DFT results

Calculations on Pd6GaTe [P4/mmm] with r²SCAN yield a cell volume V (Z = 1) of 125.4 Å³ and a volume per atom of 15.67 Å³. Calculations on Ti₂RuCu [P4/mmm, #123] with r²SCAN yield a cell volume V (4 atoms) of 57.36 Å³. With r2SCAN+U+rVV10, we obtain for Tl2BaO2 [R-3m] a cell volume V (hexagonal axes) of 333.6 Å³ and a number of atoms in the cell of 15. Calculations on PbTiCl3I3 [P3] with LDA yield a cell volume V (8 atoms) of 255.9 Å³. With SevenNet-l3i5+D3(BJ) (machine-learned potential), we obtain for RbScZnBr₆ [P312, #149] a cell volume V (Z = 1) of 297.9 Å³. Calculations on KLiBe₂P₂ [P3̄m1, #164] with PBEsol yield a cell volume V of 99.36 Å³ and a number of atoms in the cell of 6. Calculations on Mg₂GeSe₄ [Fd3̄m, #227] with SevenNet-0 (machine-learned potential) yield a cell volume V (Z = 8) of 1341 Å³. With HSE06, we obtain for InGa₄Sb₃P₂ [Imm2, #44] a cell volume V of 526.4 Å³ and a number of formula units Z of 2. With r²SCAN, we obtain for KAg3Au2 [P6/mmm] a cell volume V of 130.3 Å³ and a number of atoms in the cell of 6. Calculations on GeSb2Se4 [R-3m] with LAK yield a cell volume V (hexagonal axes, Z = 3) of 554.9 Å³. With r²SCAN, we obtain for GeSiH₂Cl₂ [Pmmn, #59] a cell volume V of 288.6 Å³ and a number of atoms in the cell of 12. Calculations on YNbN₂ [Cm, #8] with PBE yield a cell volume V (24 atoms) of 298.6 Å³ and a volume per atom of 12.44 Å³. Calculations on KPtF₆ [R3̄m, #166] with r²SCAN yield a cell volume V (hexagonal axes) of 355.2 Å³ and a number of atoms in the cell of 24. Calculations on α-KYbW₂O₈ with MS2 yield a cell volume V of 619.2 Å³ and a number of atoms in the cell of 48. Calculations on Ba₃N₂ [R3̄c, #167] with PET-OMAD-S (machine-learned potential) yield a cell volume V (hexagonal axes) of 771.3 Å³ and a number of atoms in the cell of 30. With r²SCAN, we obtain for Y2ScAl3 [P4/mmm] a cell volume V of 131.8 Å³ and a number of atoms in the cell of 6.